Calculated properties

r²SCAN run on CeTh3O8 in Pmmm finished: cell volume = 172.2 Å³, number of atoms in the cell = 12
SevenNet-l3i5+D3(BJ) (machine-learned potential) run on rhombohedral indium monotelluride (InTe) in R-3m, no. 166 finished: conventional cell volume (hexagonal axes) = 422.3 Å³, number of formula units Z = 6
HSE06 run on monoclinic HfO8Pt3 in P2/m, no. 10 finished: unit cell volume = 134.2 Å³, number of atoms in the cell = 12
SCAN+rVV10 run on MoB in Pnma finished: cell volume V (8 atoms) = 82.28 Å³
MACE-MPA-0 (machine-learned potential) run on tetragonal Al3Co4Ge in P4/mmm, no. 123 finished: unit cell volume = 93.01 Å³, number of formula units Z = 1
PBE0 run on orthorhombic Ca2F2Se in Fmmm, no. 69 finished: unit cell volume = 353.0 Å³, number of atoms in the cell = 20, volume per atom = 17.65 Å³
r²SCAN+rVV10 run on C15H18O3 in C2 finished: unit cell volume = 1189 Å³, number of atoms in the cell = 144
MACE-MPA-0 (machine-learned potential) run on orthorhombic Ga2MgPt4Sc in Amm2, no. 38 finished: cell volume V (16 atoms) = 267.3 Å³
HSE06 run on hexagonal CrScTe3 in P6322, no. 182 finished: unit cell volume (Z = 2) = 279.7 Å³, volume per atom = 27.97 Å³
r²SCAN run on L12 triiron aluminide finished: volume of the conventional unit cell = 48.36 Å³, number of formula units Z = 1
PET-OMAD-S+D3(BJ) (machine-learned potential) run on triclinic Sb4Se3Te3 in P1, no. 1 finished: volume of the conventional unit cell (10 atoms) = 271.4 Å³
r²SCAN+U run on rhombohedral B2MoNiO6 in R-3, no. 148 finished: volume of the unit cell (hexagonal axes) = 279.6 Å³, number of formula units Z = 3
r²SCAN run on Ag2HgSnS2Te2 in Fmm2 finished: volume of the conventional unit cell (32 atoms) = 932.7 Å³
r²SCAN run on trigonal Ac7Cs4Na3O14 in P3m1, no. 156 finished: conventional cell volume = 599.8 Å³, number of atoms in the cell = 28, volume per atom = 21.42 Å³
r²SCAN run on monoclinic Al4Ba6O15Y2 in P2/c, no. 13 finished: volume of the unit cell = 850.0 Å³, number of formula units Z = 2, volume per atom = 15.74 Å³
PBE run on antifluorite lithium sulfide in Fm-3m, no. 225 finished: conventional cell volume (12 atoms) = 185.7 Å³
HSE06 run on monoclinic BaPd2Sn2 in C2/m, no. 12 finished: cell volume = 253.2 Å³, number of atoms in the cell = 10
r²SCAN run on tetragonal Al2HfSc in P4/mmm, no. 123 finished: volume of the unit cell (Z = 1) = 75.88 Å³
r²SCAN+rVV10 run on InGa7As8 in F-43m finished: unit cell volume (64 atoms) = 1484 Å³
PET-MAD-S 1.6 (machine-learned potential) run on cubic K4S4Sn in P-43m, no. 215 finished: volume of the conventional unit cell (Z = 1) = 273.5 Å³, volume per atom = 30.38 Å³
r²SCAN run on cubic CoSbV6 in Pm-3, no. 200 finished: cell volume (Z = 1) = 109.8 Å³
r²SCAN run on CaSn3 in Pm-3m finished: unit cell volume = 106.4 Å³, number of formula units Z = 1
B3LYP run on monoclinic rubidium carbonate (Rb2CO3) in P21/c, no. 14 finished: unit cell volume = 466.1 Å³, number of formula units Z = 4, volume per atom = 19.42 Å³
PBEsol run on white tin (tin) finished: unit-cell volume = 106.7 Å³, number of atoms in the cell = 4